HISS gives the (100) surface plane of tetragonal SnPd7Ge2 [No. 139] (8.0-Å-thick slab) (remark: doubtful: it includes the strain energy of another functional's geometry) a γ_surf of 1.23 J/m2. r²SCAN+rVV10 predicts that the (010) surface of BaTh2S5 [P21/c] has a γ_surf of 0.69 J/m2. r²SCAN+rVV10 predicts that the (101) surface of PdNF [P-1] (ending in F over Pd) has a γ_surf of 0.53 J/m2. r2SCAN gives the (100) surface plane of cubic MoTa2Ti [No. 216] a γ_surf of 2.55 J/m2.